{"formula": "ThAu2Sn", "sg": "No. 225", "xc": "PBE", "net magnetic moment per formula unit [μB]": 0.00}
{"formula": "RuPdZnIn", "sg": "No. 216", "xc": "r2SCAN+rVV10", "net magnetic moment per formula unit [μB]": 0.00}